{"compound": "Ca4SbAsO", "space_group": "I4mm", "method": "HSE06 + spin-orbit coupling", "σ_a/τ (undoped, 900 K) [×10¹⁸ per Ω m s]": 0.00016, "undoped electrical conductivity over relaxation time along the c axis at 900 K [×10¹⁸ per Ω m s]": 3.8e-05}
{"compound": "Ag2CuSbSe4", "space_group": "I-42m", "method": "r2SCAN + spin-orbit coupling", "remark": "The undoped crystal's own electrons and holes change the coefficient by 10 μV/K or more up to 10²⁰ per cm³ at 300 K, up to 10²¹ at 600 K and up to 10²¹ at 900 K, and the second set's often at heavier doping and lower temperature too. Those values hang on the overlap, and on giving electrons and holes the same relaxation time. r2SCAN can close a real gap", "intrinsic electrical conductivity divided by the relaxation time at 300 K [×10¹⁸ per Ω m s]": 18, "intrinsic electrical conductivity divided by the relaxation time at 600 K [×10¹⁸ per Ω m s]": 22, "intrinsic electrical conductivity divided by the relaxation time at 900 K [×10¹⁸ per Ω m s]": 27}